Calculated properties

Task: estimate the r2SCAN with HSE06 band edges result for a Pb-on-Bi substitution (Pb_{Bi}) in Ag₂BiSbSe₄ (space group No. 74).
Answer: ε(0/-) − Ev 0.00 eV and Ec − ε(0/-) 0.66 eV

Task: estimate the HSE06 result for the neutral C vacancy (V_{C}) (next to 2 Si and 2 Ta) in TaSiC₂ (space group No. 115) (32-site supercell, all Δμ = 0 relative to the elemental phases) (remark: doubtful: it includes the strain energy of another functional's geometry).
Answer: defect formation energy 2.1 eV

Q: What does r2SCAN with HSE06 band edges give for a H interstitial (Hᵢ) in Zr₂ON₂ (space group No. 1)?
A: The ε(+/-) − Ev is 2.00 eV and the Ec − ε(+/-) is 0.65 eV.

Task: estimate the r2SCAN+rVV10 result for Hg₄BeSe₅ (space group No. 82).
Answer: ΔEf -0.4 eV atom⁻¹

Task: estimate the r2SCAN+rVV10 result for SnGe₂F₆ (space group No. 15).
Answer: bulk modulus B 15 GPa

Task: estimate the PET-MAD-S 1.6 (machine-learned potential) result for MgHgSeTe (space group Pmm2).
Answer: ΔEf -0.7 eV atom⁻¹

Task: estimate the r2SCAN result for antiperovskite Ti₃InC.
Answer: CIE 1976 lightness 76, a* value -1, b* (CIELAB color) -10 and metric chroma C*ab 11

Q: What does HSE06 give for AcMgIO₆ (space group No. 149)?
A: The calculated lowest direct bandgap is 4.69 eV, the calculated band gap with SOC is 4.49 eV and the calculated minimum direct band gap with spin-orbit coupling is 4.61 eV.

Q: What does r2SCAN+rVV10 give for SrCaCu2 (space group R3m)?
A: The unscreened free-carrier plasma energy ħω_p is 4.36 eV, the minimum unscreened plasma energy over polarizations is 4.18 eV, the lowest volume plasmon energy Ep is 7.97 eV, the plasmonic FOM (−Re ε/Im ε) at 633 nm is 1.8, the αs (opaque sample) is 31 % and the T_lum (film thickness 10 nm) is 57 %.

Q: What does r2SCAN+rVV10 give for KBiSe₂ (space group No. 166) (300 K)?
A: The percentage ratio of third-order to harmonic forces under classical thermal sampling is 23, the percentage contribution of four-phonon processes to the scattering of heat-carrying phonons is 10 and the percentage contribution of tunneling to thermal conductivity is 12.

Task: estimate the r2SCAN+rVV10 result for AgBi₂ (space group No. 12).
Answer: unscreened free-carrier plasma energy ħω_p 7.91 eV, minimum unscreened plasma energy over polarizations 7.14 eV, lowest volume plasmon energy Ep 11.32 eV, plasmonic FOM (−Re ε/Im ε) at 633 nm 1.1, αs (opaque sample) 24 % and T_lum (film thickness 10 nm) 23 %

Q: What does r2SCAN+rVV10 give for Rb₃Bi₂ZrTe₆ (space group No. 12)?
A: The calculated band gap is 0.1 eV.